Crystal; Space group; Case; Functional; Result
BeO(11-20) [P63mc] grown on CaS(100) [Fm-3m]; -; -; r²SCAN+rVV10 with HSE06 band edges; "valence band offset Ev(BeO) − Ev(CaS) -3.09 eV; conduction band offset Ec(BeO) − Ec(CaS) 3.11 eV"
niobium arsenide NbAs2; C2/m; Li dopant on an As site (LiAs) (8-fold site), sublattice concentration 1/24; HSE06 hybrid DFT; calculated energy gap between occupied and unoccupied states 0.000 eV